DFT results

compound, space group, system, functional, remark, result, experiment
Sr3CuPtO6, C2/c, at 300 K, r2SCAN, -, heat-carrier mean free path (median) 30 nm; median speed of heat-carrying phonons 2.7 km/s; median lifetime of the phonons responsible for heat conduction 10 ps, -
Y4Si2O7S3, I41/amd, "Y vacancy, 16h position, fractional coordinates 0, 0.01, 0.34, optimal growth conditions for forming this defect", r²SCAN with HSE06 band edges, further charges may be stable, formation energy at the VBM for charge state +1 2.09 eV; formation energy at the VBM for charge state -1 3.80 eV; formation energy at the VBM for charge state -2 4.29 eV; formation energy at the VBM for charge state -3 5.43 eV, -
zinc-blende SiGe, F-43m, "As on Si's site next to C on Si's site, an ordered alloy", HSE06, C_Si(0) can rearrange into a lower defect, E_bind (positive if bound) for neutral defects 0.05 eV, -
BaAgTeCl, P4/nmm, -, r²SCAN+rVV10, -, C11 70.5 GPa; C12 24.7 GPa; C13 30.1 GPa; C33 45.8 GPa; C44 11.4 GPa; C66 16.7 GPa, -
TaSiAs, P4/nmm, dilute B solute on Si's site, r2SCAN, with a chemical potential of -0.37 eV for the replaced atom, heat of solution ΔH_sol from the pure element 0.45 eV, -
a-Si0.58Mg0.42OxNy (N/(N+O) = 0.26), -, -, r²SCAN+rVV10, a learned potential made the glass, "κ_min (Cahill-Pohl, 300 K) 1.3 W/(m K); Cahill–Pohl κ_min in the high-temperature limit 1.7 W/(m K); longitudinal speed of sound 7.49 km/s; transverse acoustic velocity 4.13 km/s", -
Lu2MoO6, I-42m, -, r²SCAN+rVV10, -, V/N 13.3 A^3/atom, -
CaLaMnFeO6, Pc, -, r²SCAN+U, -, Ca-site Vzz -1.96 ×10²¹ V/m²; Ca quadrupolar asymmetry parameter ηQ 0.41; magnitude of the Ca quadrupole coupling constant 1.93 MHz; highest ν_NQR(Ca) 0.407 MHz; La-site Vzz -9.55 ×10²¹ V/m²; La quadrupolar asymmetry parameter ηQ 0.53, -
Sc2Zn3Al3, Amm2, -, r2SCAN, -, average partial charge on scandium by Bader partitioning 1.37 e; average partial charge on zinc by Bader partitioning -0.68 e; average partial charge on aluminum by Bader partitioning -0.24 e, -
ZrS2, P-3m1, -, vdW-DF-cx, -, ΔHf -1.62 eV/atom, formation enthalpy -1.97 eV/atom (trigonal)
Ag2GaCrO4, P-3m1, -, r²SCAN+U, -, band gap pressure coefficient 15.0 meV/GPa; calculated V(dE_g/dV) -2.35 eV; calculated volume deformation potential of the minimum direct band gap -2.69 eV; d ln M/d ln V 0.24; bulk modulus 156 GPa, -
NaBiSn2O6, P4/mmm, -, SevenNet-l3i5+D3(BJ) (machine-learned potential), -, C44 58.44 GPa; ν_VRH 0.297; vL (polycrystal) 5.927 km/s; transverse sound velocity vt of the polycrystalline aggregate 3.184 km/s; elastic Debye temperature θD 447.1 K, -
CsBaVSe4, P21/m, -, r²SCAN+rVV10, -, distance between the nearest vanadium and selenium atoms 2.25 Å; distance between the nearest barium and selenium atoms 3.27 Å; distance between the nearest cesium and selenium atoms 3.63 Å, -
Lu0.25Gd0.75TaO4, P2/c, random alloy, r2SCAN, -, V/N 12.4 A^3/atom, -
Cd3BeSe4, P-43m, holes in the valence band, HSE06 + spin-orbit coupling, -, Seebeck coefficient at 900 K and a carrier concentration of 1e+18 cm⁻³ 746 μV/K; Seebeck coefficient at 900 K and a carrier concentration of 1e+19 cm⁻³ 547 μV/K; Seebeck coefficient at 900 K and a carrier concentration of 1e+20 cm⁻³ 352 μV/K; Seebeck coefficient at 900 K and a carrier concentration of 1e+21 cm⁻³ 175 μV/K, -
Sr2TiNbO6, I4/m, under uniaxial strain of +3% in the [110] direction, BLYP, -, density of states within about 0.2 eV of the Fermi energy 0.227 states/eV per atom, -
NaC3H2O3N3·H2O, P-1, -, r²SCAN+rVV10, -, C44 24.1 GPa; C55 12.3 GPa; C66 9.9 GPa; C14 3.5 GPa; C15 -4.0 GPa; C16 -0.8 GPa, -
Sc2MgGaC, P4/mmm, -, r2SCAN, -, product of resistivity and electron mean free path along the least favourable axis 14.6 ×10⁻¹⁶ Ω m², -
MnSnN2, Pna21, (120) slab, r2SCAN, -, surface ionization potential (IP) 4.74 eV, -
Pb2O(OH)I, C2/m, -, r²SCAN shifted to the HSE06 gap + spin-orbit coupling, -, index of refraction along b at a wavelength of 589 nm 2.10; refractive index at 589 nm normal to the ab plane 2.40; refractive index for 589 nm light polarised parallel to the a-axis 2.52, -
Cs2KSc3F12, R-3m, -, r2SCAN, -, Cs 5p electron count per atom (filled states) 6.0; centre of gravity of the occupied Cs 5p states with respect to the top of the valence band -4.21 eV; K 3p electron count per atom (filled states) 6.0; centre of gravity of the occupied K 3p states with respect to the top of the valence band -8.87 eV; Sc 3d electron count per atom (filled states) 1.0; centre of gravity of the occupied Sc 3d states with respect to the top of the valence band -2.07 eV, -
WSnS2Se2, R3m, 3 GPa, MS1, -, density of states within about 0.2 eV of the Fermi energy 0.132 states/eV per atom, -
Rb2CeBiSe4, P2/m, -, r²SCAN+rVV10, -, distance between the nearest bismuth and selenium atoms 2.97 Å; distance between the nearest cerium and selenium atoms 2.99 Å; distance between the nearest rubidium and selenium atoms 3.42 Å, -
La3B15H2, I4/mmm, -, r2SCAN, -, crystal density 4.71 g cm⁻³; energy above the convex hull of competing phases 25 meV/atom; cohesive energy (E_coh) 6.06 eV/atom; DOS at EF 0.14 per eV per atom, -